DFT results

Compound  Symmetry  Method  Result
InB2N3  P63/m  rVV10  unit cell volume 138.0 Å³; number of atoms in the cell 12; volume per atom 11.50 Å³
AlGaIn2As4  Cm, monoclinic  PET-OMAD-S (machine-learned potential)  unit cell volume 407.8 Å³; number of formula units Z 2; volume per atom 25.49 Å³
SrZn2Al2  I4/mmm  PET-OMAD-S (machine-learned potential)  unit cell volume 198.7 Å³; number of atoms in the cell 10
SnRu2PbO6  P4/mmm, tetragonal  PET-OMat-S (machine-learned potential)  unit cell volume 125.7 Å³; number of formula units Z 1
Li4YbAs2  R-3m  r2SCAN+rVV10  unit cell volume (hexagonal axes, Z = 3) 363.1 Å³
TiMn2O6  Pc, monoclinic  r²SCAN  unit cell volume (18 atoms) 170.3 Å³
alpha-cristobalite silicon dioxide  P41212, tetragonal  GGA-PBEsol  unit cell volume 176.6 Å³; number of atoms in the cell 12
AgLi3Br4  I-42m, tetragonal  LDA  unit cell volume 385.8 Å³; number of formula units Z 2